Calculated properties

crystal; space group; functional; result
YbAgSb; Pnma; r²SCAN; "cell volume V 291.7 Å³; number of atoms in the cell 12"
B1 scandium nitride; -; MACE-MPA-0+D3(BJ) (machine-learned potential); "unit cell volume (Z = 4) 89.67 Å³; volume per atom 11.21 Å³"
Ge3Sn; P-3m1; r²SCAN; volume of the unit cell (8 atoms) 206.3 Å³
wurtzite aluminum nitride; -; MACE-MPA-0 (machine-learned potential); conventional cell volume (Z = 2) 42.71 Å³